Ba2AgLiTe2F2 [P-4m2]
functional: HSE06
calculated band gap: 2.9 eV

tetragonal ordered Mg0.5Cd0.5S [P-4m2, #115], biaxially strained by -3.6% in the (001) plane, cell otherwise fixed
functional: B3LYP
calculated band gap: 3.7 eV

cubic Bi3Ga5O12 [Ia-3d, #230]
functional: HSE06
calculated band gap: 4.4 eV

monoclinic Bi2OSe2 [C2/m, #12]
functional: LDA
calculated band gap: 0.7 eV

orthorhombic NaAlOS [Pmc21, #26]
functional: HSE06
calculated band gap: 4.7 eV

hexagonal Rb6LuS4 [P63mc, #186]
functional: r2SCAN+rVV10
calculated band gap: 0.0 eV

hexagonal BaCo2Si [P63/mmc, #194], (0001) plane strained biaxially by -1.2%
functional: HSE06
calculated band gap: 0.0 eV

orthorhombic NiPd3 [Pmm2, #25]
functional: HSE06
calculated band gap: 0.0 eV

tetragonal Sr2Ca2Zn [I4/mmm, #139]
functional: r2SCAN
calculated band gap: 0.0 eV

stannite copper cobalt tin sulfide
functional: vdW-DF3-opt2
calculated band gap: 0.0 eV

rhombohedral HgCuSTe [R3m, #160]
functional: PBEsol
calculated band gap: 0.0 eV

monoclinic NaInSn2Br8 [P2/m, #10]
functional: HSE06
calculated band gap: 2.1 eV

trigonal KAg3CdC6N6 [P312, #149], (0001) plane strained biaxially by +1.5%
functional: PBE0
calculated band gap: 4.4 eV

Ta2W2CN3 [P3m1]
functional: LDA
calculated band gap: 0.0 eV

trigonal Cs2LaAgI6 [P-3m1, #164]
functional: HSE06
calculated band gap: 3.6 eV

cubic AuCu4Sb [F-43m, #216]
functional: HSEsol
calculated band gap: 0.0 eV